Calculated properties

We ran r2SCAN on NaAlGeO4 (Pmc21) and found that its net magnetization is 0.00 μ_B/atom.

We ran r2SCAN+U on NaGeVO4 (Pnma) and found that its net magnetization is 0.00 μ_B/atom.

When Ti2TaAlC2 (titanium tantalum aluminum carbide) (P63/mmc) is calculated with r2SCAN, the net magnetization is 0.00 μ_B/atom.

When SrPbP2Se6 (Pc) is calculated with r2SCAN+rVV10, the net magnetization is 0.00 μ_B/atom.